First-principles data

According to r2SCAN, SrPd<sub>2</sub>As<sub>2</sub> (strontium palladium arsenide) (space group #123) has an average Bader charge of Sr of 1.46 e, an average Bader charge of Pd of -0.26 e and an average Bader charge of As of -0.47 e. At the r²SCAN+rVV10 level, Tl<sub>2</sub>YUSe<sub>4</sub> (thallium yttrium uranium selenide) (space group #10) shows an average Bader charge of Tl of 0.56 e, an average Bader charge of Y of 1.93 e, an average Bader charge of U of 1.82 e and an average Bader charge of Se of -1.22 e. According to r2SCAN, NiRh<sub>3</sub>B<sub>3</sub> (nickel rhodium boride) (space group #148) has an average Bader charge of Ni of 0.21 e, an average Bader charge of Rh of -0.13 e and an average Bader charge of B of 0.06 e. According to r2SCAN, the Y-Ni-In compound Y<sub>12</sub>Ni<sub>5</sub>In (space group #71) has an average Bader charge of Y of 1.08 e, an average Bader charge of Ni of -2.08 e and an average Bader charge of In of -2.52 e. At the r²SCAN+U level, BaCr<sub>4</sub>Sb<sub>2</sub>O<sub>12</sub> (space group #87) shows an average Bader charge of Ba of 1.70 e, an average Bader charge of Cr of 1.89 e, an average Bader charge of Sb of 3.04 e and an average Bader charge of O of -1.28 e. According to r²SCAN+rVV10, CsAuTe<sub>3</sub> (cesium gold telluride) (space group #15) has an average Bader charge of Cs of 0.78 e, an average Bader charge of Au of -0.29 e and an average Bader charge of Te of -0.16 e. According to r2SCAN, Ti<sub>10</sub>Si<sub>3</sub>As<sub>3</sub> (space group #189) has an average Bader charge of Ti of 1.12 e, an average Bader charge of Si of -1.92 e and an average Bader charge of As of -1.80 e. At the r2SCAN level, the Y-Ni-In compound Y<sub>2</sub>Ni<sub>2</sub>In<sub>3</sub> (space group #12) shows an average Bader charge of Y of 1.58 e, an average Bader charge of Ni of -1.01 e and an average Bader charge of In of -0.38 e. According to r²SCAN+U, Mn<sub>3</sub>TeO<sub>8</sub> (space group #36) has an average Bader charge of Mn of 1.90 e, an average Bader charge of Te of 3.41 e and an average Bader charge of O of -1.14 e. According to r²SCAN+rVV10, CdSb<sub>4</sub>Se<sub>7</sub> (space group #164) has an average Bader charge of Cd of 0.85 e, an average Bader charge of Sb of 0.99 e and an average Bader charge of Se of -0.69 e. At the r2SCAN level, FeSi-type OsSi (space group P213) shows an average Bader charge of Os of -1.28 e and an average Bader charge of Si of 1.28 e. At the r²SCAN+rVV10 level, C<sub>6</sub>H<sub>7</sub>ClO<sub>4</sub>S (space group #19) shows an average Bader charge of C of 0.15 e, an average Bader charge of H of 0.08 e, an average Bader charge of O of -1.29 e, an average Bader charge of S of 3.93 e and an average Bader charge of Cl of -0.25 e. At the r²SCAN+rVV10 level, Cs<sub>3</sub>BiU<sub>2</sub>S<sub>9</sub> (cesium bismuth uranium sulfide) (space group #164) shows an average Bader charge of Cs of 0.82 e, an average Bader charge of Bi of 1.46 e, an average Bader charge of U of 2.16 e and an average Bader charge of S of -0.92 e. According to r²SCAN+U, HgZnCoF6 (space group P-31c) has an average Bader charge of Hg of 1.39 e, an average Bader charge of Zn of 1.52 e, an average Bader charge of Co of 1.55 e and an average Bader charge of F of -0.74 e. According to r2SCAN, the Ca-La-Zn compound CaLa<sub>3</sub>Zn<sub>4</sub> (space group #123) has an average Bader charge of Ca of 1.30 e, an average Bader charge of La of 1.13 e and an average Bader charge of Zn of -1.17 e. At the r²SCAN+rVV10 level, Y<sub>3</sub>NTe<sub>3</sub> (space group #14) shows an average Bader charge of Y of 1.91 e, an average Bader charge of N of -1.86 e and an average Bader charge of Te of -1.30 e. According to r2SCAN, Ir<sub>2</sub>CoSi (iridium cobalt silicide) (space group #63) has an average Bader charge of Ir of -0.94 e, an average Bader charge of Co of 0.49 e and an average Bader charge of Si of 1.39 e. According to r2SCAN, the Mg-Rh-Ga compound Mg<sub>3</sub>Rh<sub>2</sub>Ga<sub>3</sub> (space group #63) has an average Bader charge of Mg of 1.56 e, an average Bader charge of Rh of -1.69 e and an average Bader charge of Ga of -0.43 e. According to r2SCAN, the Y-Mg-Co compound YMg<sub>3</sub>Co (space group #11) has an average Bader charge of Y of 1.34 e, an average Bader charge of Mg of 0.76 e and an average Bader charge of Co of -3.62 e. At the r²SCAN+U level, Li<sub>4</sub>FeO(PO<sub>4</sub>)<sub>2</sub> (space group #12) shows an average Bader charge of Li of 0.91 e, an average Bader charge of Fe of 2.04 e, an average Bader charge of P of 3.87 e and an average Bader charge of O of -1.49 e. At the r²SCAN+rVV10 level, C<sub>2</sub>H<sub>14</sub>N<sub>6</sub>O<sub>6</sub>P<sub>2</sub>Zn (space group #43) shows an average Bader charge of Zn of 1.39 e, an average Bader charge of C of 1.85 e, an average Bader charge of P of 3.66 e, an average Bader charge of O of -1.53 e, an average Bader charge of N of -1.33 e and an average Bader charge of H of 0.34 e. According to r²SCAN+rVV10, SrZr<sub>2</sub>Se<sub>4</sub> (strontium zirconium selenide) (space group #63) has an average Bader charge of Sr of 1.51 e, an average Bader charge of Zr of 1.82 e and an average Bader charge of Se of -1.29 e. According to r2SCAN, the Ca-In-Ga compound Ca<sub>4</sub>In<sub>5</sub>Ga<sub>2</sub> (space group #10) has an average Bader charge of Ca of 1.32 e, an average Bader charge of In of -0.69 e and an average Bader charge of Ga of -0.92 e. According to r2SCAN, the Ti-Mn-Ir compound Ti<sub>5</sub>MnIr<sub>6</sub> (space group #71) has an average Bader charge of Ti of 1.57 e, an average Bader charge of Mn of 0.75 e and an average Bader charge of Ir of -1.44 e. At the r2SCAN level, BaAu2Si2 (space group I4/mmm) shows an average Bader charge of Ba of 1.28 e, an average Bader charge of Au of -0.73 e and an average Bader charge of Si of 0.09 e. At the r2SCAN level, YZr<sub>4</sub>S<sub>8</sub> (yttrium zirconium sulfide) (space group #166) shows an average Bader charge of Y of 1.97 e, an average Bader charge of Zr of 2.02 e and an average Bader charge of S of -1.26 e. At the r²SCAN+rVV10 level, Fr<sub>3</sub>K(TeO<sub>3</sub>)<sub>2</sub> (space group #164) shows an average Bader charge of Fr of 0.86 e, an average Bader charge of K of 0.88 e, an average Bader charge of Te of 2.09 e and an average Bader charge of O of -1.27 e. According to r2SCAN, MgNiIn (space group P21/m) has an average Bader charge of Mg of 1.47 e, an average Bader charge of Ni of -1.33 e and an average Bader charge of In of -0.15 e. According to r2SCAN, Cu<sub>2</sub>PSe<sub>4</sub> (space group #121) has an average Bader charge of Cu of 0.47 e, an average Bader charge of P of 0.47 e and an average Bader charge of Se of -0.35 e. According to r²SCAN+rVV10, CsRb<sub>2</sub>I<sub>2</sub>Br (space group #139) has an average Bader charge of Cs of 0.82 e, an average Bader charge of Rb of 0.83 e, an average Bader charge of I of -0.82 e and an average Bader charge of Br of -0.84 e. According to r2SCAN, Ti<sub>4</sub>Cr<sub>2</sub>Zn<sub>3</sub>C<sub>3</sub> (titanium chromium zinc carbide) (space group #15) has an average Bader charge of Ti of 1.51 e, an average Bader charge of Cr of 0.86 e, an average Bader charge of Zn of -0.72 e and an average Bader charge of C of -1.87 e. According to r2SCAN, RhIr7 (space group Fm-3m) has an average Bader charge of Rh of 0.17 e and an average Bader charge of Ir of -0.02 e.